At the DFT (r2SCAN) level, ScPd5Sb in P4/mmm shows a cell volume V of 120.0 Å³ and a number of atoms in the cell of 7.
At the MACE-MPA-0 (machine-learned potential) level, NaAuSe in Cmme, orthorhombic shows a cell volume V of 322.3 Å³ and a number of atoms in the cell of 12.
According to DFT (r2SCAN), Y3AgGa3 in C2/m, monoclinic has a cell volume V (28 atoms) of 634.8 Å³.
At the DFT-PBE level, GaAlO3 in R32, rhombohedral shows a cell volume V (hexagonal axes, 30 atoms) of 284.1 Å³.
According to DFT-PBEsol, SbVO4 in I-4m2, tetragonal (remark: not the ground state) has a cell volume V of 149.1 Å³ and a number of atoms in the cell of 12.
At the DFT (r2SCAN) level, Ag2Tl2S3Se in C2, monoclinic shows a cell volume V (16 atoms) of 424.5 Å³ and a volume per atom of 26.53 Å³.
According to r2SCAN+rVV10, Ca3Al2As4 in Pnnm has a cell volume V (Z = 2) of 427.9 Å³ and a volume per atom of 23.77 Å³.
At the DFT (r2SCAN) level, B20 ruthenium monosilicide shows a cell volume V of 104.2 Å³ and a number of atoms in the cell of 8.
According to hybrid DFT (HSE06), KScS2 in P-3m1, trigonal has a cell volume V (4 atoms) of 93.22 Å³.
According to DFT-PBE, Mn2Al8Ge in P2_1/c, monoclinic has a cell volume V (22 atoms) of 351.8 Å³.
According to MACE-MPA-0+D3(BJ) (machine-learned potential), MnBi2Te4 in R-3m, rhombohedral has a cell volume V (hexagonal axes) of 640.9 Å³ and a number of formula units Z of 3.
At the DFT (r2SCAN) level, Zr2Si (dizirconium silicide) in I4/mcm, tetragonal shows a cell volume V of 232.8 Å³ and a number of formula units Z of 4.